DFT results

Formula, Space group, Functional, Result
ZrPbS₃, Pnma, DFT-LDA, volume of the conventional unit cell (Z = 4) 446.6 Å³
copper cadmium tin sulfide (Cu₂CdSnS₄), P1, DFT (PBEsol), volume of the conventional unit cell 334.3 Å³; number of atoms in the cell 16; volume per atom 20.89 Å³